CoSn3 | r²SCAN | ΔV/V on formation from the elements: -11.57 % | enthalpy of formation from the elements: -1.16 kJ/mol | decomposition energy (compound minus competing phases): 1.16 kJ/mol